First-principles data

We ran DFT (r2SCAN) on Ag3AsS3 (space group R3c) and found that its cell volume V (hexagonal axes, Z = 6) is 911.8 Å³. We ran DFT (r2SCAN) on La₂Al₄O₉ (space group Pbam, no. 55) and found that its cell volume V is 363.3 Å³ and its number of atoms in the cell is 30. When Ir₃AgCu₄ (space group Cm, no. 8) is calculated with DFT (r2SCAN), the cell volume V (Z = 2) is 215.3 Å³ and the volume per atom is 13.45 Å³. We ran hybrid DFT (HSE06) on ScInN₂ (space group Pmc2₁, no. 26) and found that its cell volume V is 118.7 Å³ and its number of formula units Z is 2. When UFe4P12 (space group Im-3) is calculated with DFT (r2SCAN), the cell volume V is 464.8 Å³ and the number of atoms in the cell is 34. We ran DFT (LDA) on RhSb3 (space group Im-3) and found that its cell volume V is 778.7 Å³ and its number of atoms in the cell is 32. When SrCuCl₄ (space group I4/mcm, no. 140) is calculated with DFT-PBEsol (remark: not the ground state), the cell volume V (24 atoms) is 578.5 Å³. We ran r²SCAN+U on Fr₂NaCeBr₆ (space group Fm-3m, no. 225) and found that its cell volume V (40 atoms) is 1557 Å³ and its volume per atom is 38.92 Å³. We ran DFT-PBEsol on MnNi₃Ti₂O₈ (space group R-3m, no. 166) and found that its cell volume V (hexagonal axes, 42 atoms) is 433.7 Å³. When Nb₂Mo₂O₁₁ (space group Pmn2₁, no. 31) is calculated with DFT (r2SCAN), the cell volume V (Z = 2) is 423.6 Å³ and the volume per atom is 14.12 Å³. When Ba₄Hf₃Se₁₀ (space group I4/mmm, no. 139) is calculated with PET-MAD-S 1.6 (machine-learned potential), the cell volume V is 1001 Å³ and the number of formula units Z is 2. We ran MACE-MPA-0 (machine-learned potential) on Si5GeN8 (space group I-4) and found that its cell volume V is 281.5 Å³, its number of atoms in the cell is 28 and its volume per atom is 10.05 Å³.